{"formula": "CsAuBr4", "sg": "C2/c", "xc": "r2SCAN+rVV10", "unit cell volume (Z = 4) [Å³]": 843.1, "volume per atom [Å³]": 35.13}
{"formula": "CmAlH₆", "sg": "No. 166", "xc": "DFT (r2SCAN)", "unit cell volume (hexagonal axes, 24 atoms) [Å³]": 212.4}